magnesium orthostannate (P4122), magnesium 2p3/2 core state; HSE06 hybrid DFT; binding energy E_B (E_VBM = 0) 46.57 eV
YMoB4 (yttrium molybdenum boride) (Pbam); r²SCAN+SOC (remark: The undoped crystal's own electrons and holes change the coefficient by 10 μV/K or more up to 10¹⁸ per cm³ at 300 K, up to 10¹⁹ at 600 K and up to 10²⁰ at 900 K, and the second set's often at heavier doping and lower temperature too. Those values, of which some even have their sign reversed, hang on the gap, and on giving electrons and holes the same relaxation time. r2SCAN usually makes a gap too narrow. HSE06 gives these bands a gap of 0.54 eV); S_a (undoped, 300 K) -166 μV/K; S_a (undoped, 600 K) -155 μV/K; S_a (undoped, 900 K) -147 μV/K; Seebeck tensor component S_bb at 300 K without doping -370 μV/K; Seebeck tensor component S_bb at 600 K without doping -302 μV/K; Seebeck tensor component S_bb at 900 K without doping -233 μV/K
MnPdIrO6 (manganese palladium iridium oxide) (P-31c); r²SCAN+U; magnitude of e²qQ/h at the O site 6.58 MHz; O NQR frequency ν_NQR (highest line) 1.93 MHz
RbAu(SeO4)2(001) (C2/m), against: CdTe; r²SCAN+rVV10; surface ionization potential (semilocal DFT) 6.19 eV; surface semi-local DFT electron affinity (EA) 4.37 eV